{"formula": "Ta2Nb3C2N3", "sg": "Amm2, orthorhombic", "xc": "DFT (r2SCAN)", "unit-cell volume (Z = 2) [Å³]": 222.0}
{"formula": "magnesium zinc oxide Mg3Zn2O5", "sg": "I4/mmm, tetragonal", "xc": "SevenNet-l3i5 (machine-learned potential)", "unit-cell volume [Å³]": 197.7, "number of atoms in the cell": 20, "volume per atom [Å³]": 9.886}
{"formula": "barium zinc aluminum fluoride BaZnAlF7", "sg": "P21/c, monoclinic", "xc": "DFT (r2SCAN)", "cell volume V (Z = 4) [Å³]": 506.0}
{"formula": "Rh5Co intermetallic", "sg": "Cmmm, orthorhombic", "xc": "DFT (PBEsol)", "volume of the unit cell (Z = 2) [Å³]": 156.5}
{"formula": "SrCo3AlGa intermetallic", "sg": "P63/mmc, hexagonal", "xc": "DFT (r2SCAN)", "cell volume [Å³]": 195.7, "number of atoms in the cell": 12, "volume per atom [Å³]": 16.31}
{"formula": "MgZr3Al intermetallic", "sg": "Cmcm, orthorhombic", "xc": "DFT (r2SCAN)", "cell volume V [Å³]": 429.4, "number of atoms in the cell": 20}
{"formula": "LaInGe", "sg": "C2/m", "xc": "DFT (r2SCAN)", "unit-cell volume (12 atoms) [Å³]": 309.8}
{"formula": "α-MnSe", "sg": "Fm-3m", "xc": "DFT (r2SCAN)", "remark": "not the ground state", "unit cell volume (Z = 4) [Å³]": 163.6, "volume per atom [Å³]": 20.45}
{"formula": "MoAl", "sg": "Cmcm", "xc": "PET-MAD-S 1.6 (machine-learned potential)", "volume of the conventional unit cell [Å³]": 120.7, "number of atoms in the cell": 8, "volume per atom [Å³]": 15.08}
{"formula": "HfNb2Rh6Zn3 intermetallic", "sg": "Immm, orthorhombic", "xc": "DFT (PBEsol)", "volume of the unit cell (Z = 2) [Å³]": 349.5}
{"formula": "Hf4Al2CN", "sg": "P-3m1, trigonal", "xc": "DFT (PBEsol)", "unit-cell volume [Å³]": 126.6, "number of formula units Z": 1, "volume per atom [Å³]": 15.83}
{"formula": "NaLiGa6Sn2P8", "sg": "P3m1, trigonal", "xc": "r2SCAN+rVV10", "volume of the unit cell [Å³]": 385.6, "number of formula units Z": 1}
{"formula": "terbium zirconium nitride Tb4Zr2N5", "sg": "P-3m1, trigonal", "xc": "DFT (r2SCAN)", "unit cell volume [Å³]": 168.6, "number of formula units Z": 1}
{"formula": "francium copper sulfide FrCu3S2", "sg": "P-3m1, trigonal", "xc": "r2SCAN+SOC", "conventional cell volume (Z = 1) [Å³]": 169.7}
{"formula": "GeSi7C2", "sg": "R3m, rhombohedral", "xc": "OFR2", "cell volume V (hexagonal axes) [Å³]": 490.2, "number of atoms in the cell": 30}
{"formula": "Sr2TiPbO6", "sg": "P4/mmm", "xc": "SevenNet-0 (machine-learned potential)", "conventional cell volume [Å³]": 139.6, "number of atoms in the cell": 10}
{"formula": "ZrCu", "sg": "R-3m", "xc": "DFT (PBE)", "volume of the unit cell (hexagonal axes) [Å³]": 110.6, "number of formula units Z": 3, "volume per atom [Å³]": 18.43}
{"formula": "BaMnPF", "sg": "P4/nmm, tetragonal", "xc": "MACE-MPA-0 (machine-learned potential)", "remark": "doubtful: it relaxed to a cell whose proportions differ from the given one's by over 8%", "unit cell volume [Å³]": 156.6, "number of formula units Z": 2}
{"formula": "Ti4Rh4AsP3", "sg": "P-43m", "xc": "PET-OMAD-S (machine-learned potential)", "cell volume V (12 atoms) [Å³]": 187.8}
{"formula": "Sc5Co2As", "sg": "I4/mcm", "xc": "DFT (r2SCAN)", "unit cell volume (32 atoms) [Å³]": 600.6}
{"formula": "strontium calcium silver arsenide SrCaAgAs", "sg": "F-43m, cubic", "xc": "AM05", "conventional cell volume [Å³]": 405.9, "number of atoms in the cell": 16}
{"formula": "Rb2NbCl4F2", "sg": "C2/m, monoclinic", "xc": "r2SCAN+rVV10", "conventional cell volume [Å³]": 454.3, "number of formula units Z": 2}
{"formula": "NaAgCuF6", "sg": "P42nm", "xc": "DFT (r2SCAN)", "conventional cell volume [Å³]": 230.8, "number of formula units Z": 2}
{"formula": "B2 MgSc", "sg": "Pm-3m", "xc": "CHGNet 0.3.0 (machine-learned potential)", "unit-cell volume [Å³]": 45.84, "number of atoms in the cell": 2}
{"formula": "magnesium scandium silicide MgSc2Si2", "sg": "P4/mbm, tetragonal", "xc": "DFT (r2SCAN)", "volume of the conventional unit cell [Å³]": 186.6, "number of atoms in the cell": 10}
{"formula": "ZrAuGa2", "sg": "P4/mmm", "xc": "DFT (PBEsol)", "unit cell volume [Å³]": 68.36, "number of formula units Z": 1}
{"formula": "TiMo3 intermetallic", "sg": "Cmmm, orthorhombic", "xc": "DFT (PBEsol)", "unit cell volume [Å³]": 122.9, "number of formula units Z": 2}
{"formula": "tantalum vanadium silicide TaVSi2", "sg": "R-3m, rhombohedral", "xc": "MACE-MPA-0 (machine-learned potential)", "unit cell volume (hexagonal axes, 12 atoms) [Å³]": 180.9}
{"formula": "CSe2", "sg": "Pbcn", "xc": "HSE06+D3", "volume of the unit cell [Å³]": 410.6, "number of formula units Z": 4, "volume per atom [Å³]": 34.22}
{"formula": "Lu2TaN3O", "sg": "Immm, orthorhombic", "xc": "DFT (r2SCAN)", "unit cell volume (Z = 2) [Å³]": 184.1}
{"formula": "Hf2SbAsBi2", "sg": "P4mm", "xc": "DFT (PBEsol)", "conventional cell volume [Å³]": 145.7, "number of atoms in the cell": 6, "volume per atom [Å³]": 24.28}
{"formula": "gold indium telluride Au2InTe6", "sg": "P-31m, trigonal", "xc": "DFT (r2SCAN)", "unit cell volume [Å³]": 248.8, "number of formula units Z": 1}